First-principles data

YCoGa₃ [#221]
functional: r2SCAN
elastic constant (C11): 171 GPa
elastic constant (C12): 59.6 GPa
elastic constant (C44): 63.9 GPa

Zn4InSn [F-43m]
functional: r2SCAN
remark: elastically unstable
elastic constant (C11): 59.7 GPa
elastic constant (C12): 68.2 GPa
elastic constant (C44): 0.6 GPa

ScAgInSn [Pmmm]
functional: r2SCAN
elastic constant (C11): 130 GPa
elastic constant (C12): 60.3 GPa
elastic constant (C13): 47.7 GPa
elastic constant (C22): 125 GPa
elastic constant (C23): 58.5 GPa
elastic constant (C33): 110 GPa

Pt₆AuZn₅ [#71]
functional: r2SCAN
elastic constant (C44): 77.1 GPa
elastic constant (C55): 94.4 GPa
elastic constant (C66): 80.8 GPa